First-principles data

## Y10Mn13C18 in I-43m
r²SCAN results
E_hull: 0.0 meV atom⁻¹
cohesive energy (E_coh): 5.72 eV atom⁻¹
total density of states (TDOS) at EF: 0.10 per eV per atom
bare linear specific-heat coefficient γb: 9.4 mJ/(mol K²)
density ρ: 5.74 g/cm³

## orthorhombic La3AsS2 in Immm, orthorhombic
r2SCAN+rVV10 results
E_hull: 0.0 meV atom⁻¹
cohesive energy (E_coh): 5.93 eV atom⁻¹
total density of states (TDOS) at EF: 0.43 per eV per atom
bare linear specific-heat coefficient γb: 6.06 mJ/(mol K²)
density ρ: 5.77 g/cm³

## monoclinic K2Ni2CrSe4 in C2/m, monoclinic
r²SCAN results
E_hull: 43 meV atom⁻¹
cohesive energy (E_coh): 3.56 eV atom⁻¹
total density of states (TDOS) at EF: 0.27 per eV per atom
bare linear specific-heat coefficient γb: 5.67 mJ/(mol K²)
density ρ: 4.67 g/cm³

## cubic Sr12MgGa6 in Im-3, cubic
r²SCAN results
E_hull: 69 meV atom⁻¹
cohesive energy (E_coh): 2.39 eV atom⁻¹
total density of states (TDOS) at EF: 0.70 per eV per atom
bare linear specific-heat coefficient γb: 31.5 mJ/(mol K²)
density ρ: 3.34 g/cm³

## Mg2In5Bi in Pbam
r²SCAN results
E_hull: 86 meV atom⁻¹
cohesive energy (E_coh): 2.25 eV atom⁻¹
total density of states (TDOS) at EF: 0.43 per eV per atom
bare linear specific-heat coefficient γb: 8.16 mJ/(mol K²)
density ρ: 6.79 g/cm³
DFT+SOC formation energy: -0.032 eV atom⁻¹

## hexagonal TaNiRh in P63/mmc, hexagonal
r²SCAN results
E_hull: 41 meV atom⁻¹
cohesive energy (E_coh): 6.45 eV atom⁻¹
total density of states (TDOS) at EF: 0.30 per eV per atom
bare linear specific-heat coefficient γb: 2.16 mJ/(mol K²)
density ρ: 13.73 g/cm³
DFT+SOC formation energy: -0.445 eV atom⁻¹

## Ba6NiAu3 in P21/c
r²SCAN results
E_hull: 59 meV atom⁻¹
cohesive energy (E_coh): 3.16 eV atom⁻¹
total density of states (TDOS) at EF: 0.63 per eV per atom
bare linear specific-heat coefficient γb: 14.8 mJ/(mol K²)
density ρ: 6.15 g/cm³
DFT+SOC formation energy: -0.440 eV atom⁻¹

## URu2Si2 in I4/mmm
r²SCAN results
E_hull: 0.0 meV atom⁻¹
cohesive energy (E_coh): 6.31 eV atom⁻¹
total density of states (TDOS) at EF: 0.49 per eV per atom
bare linear specific-heat coefficient γb: 5.75 mJ/(mol K²)
density ρ: 9.95 g/cm³
DFT+SOC formation energy: -0.836 eV atom⁻¹
experiment: Sommerfeld coefficient = 60 mJ/(mol K²), density = 10.1 g/cm³ (body-centred tetragonal)